DFT results

Crystal; Symmetry; Method; Result
Al2ZnAg8; C2/m; DFT (r2SCAN); cell volume (22 atoms) 363.7 Å³
Mg4SrBa; Imm2; r2SCAN+D3(BJ)+SOC; cell volume (12 atoms) 405.4 Å³
GaIn2Al2P5; Pm; GFN1-xTB (tight binding); "cell volume V 466.5 Å³; number of formula units Z 2; volume per atom 23.33 Å³"
HgAgSI; P2_12_12_1; r2SCAN+rVV10; "unit cell volume 462.9 Å³; number of formula units Z 4; volume per atom 28.93 Å³"
Li13Sb3Te2; C2/m; DFT (PBEsol); "unit-cell volume 679.3 Å³; number of atoms in the cell 36"
Zn2Cd3SSe4; R3m; SevenNet-l3i5 (machine-learned potential); "unit cell volume (hexagonal axes) 798.4 Å³; number of atoms in the cell 30; volume per atom 26.61 Å³"
Pd4AgNa7Te7Se; Cm; r2SCAN+rVV10; conventional cell volume (Z = 2) 1021 Å³
Pt2ScLaMg; F222; DFT (PBEsol); volume of the unit cell (Z = 4) 427.0 Å³
MoNbInO7; Pca2_1; r2SCAN+rVV10; "unit cell volume 487.2 Å³; number of formula units Z 4"
NbZr5N5H2; P6_3mc; DFT (r2SCAN); unit cell volume (26 atoms) 290.9 Å³
NiPtGe2; P2_1/m; SCAN; "volume of the unit cell 116.2 Å³; number of formula units Z 2; volume per atom 14.53 Å³"
Pb2NaRbP2; P3m1; PET-OMat-S (machine-learned potential); "cell volume V 187.4 Å³; number of atoms in the cell 6"
thiourea (thiocarbamide); Pnma; rVV10; unit cell volume (32 atoms) 337.5 Å³
Cu3V; Fm-3m; OFR2; "volume of the unit cell 188.6 Å³; number of formula units Z 4"
MoTaTiO6; P-31c; r2SCAN+U; "cell volume 205.2 Å³; number of atoms in the cell 18; volume per atom 11.40 Å³"
Sn2CdO2Br2; C2/m; rVV10; volume of the unit cell (14 atoms) 323.6 Å³
bcc wolfram; -; SevenNet-0 (machine-learned potential); unit-cell volume (2 atoms) 32.46 Å³
Al5GeSe4; P-3m1; DFT (r2SCAN); "unit cell volume 510.2 Å³; number of atoms in the cell 20"
Ge9Si; R3m; DFT (PBEsol); "conventional cell volume (hexagonal axes) 675.1 Å³; number of formula units Z 3"
Al2SbAs; P-4m2; SCAN; "volume of the unit cell 103.8 Å³; number of atoms in the cell 4; volume per atom 25.96 Å³"
Ba2B10O17; P-1; DFT (LDA); "volume of the unit cell 597.4 Å³; number of formula units Z 2; volume per atom 10.30 Å³"
NbAu3S3Se; R3m; PET-OMat-S (machine-learned potential); volume of the conventional unit cell (hexagonal axes, Z = 3) 658.3 Å³
GaPt15B16; Cm; DFT (r2SCAN); "unit cell volume 744.3 Å³; number of formula units Z 2"
Ni3YP3; I4/mmm; DFT (PBEsol); "unit-cell volume 397.6 Å³; number of formula units Z 4"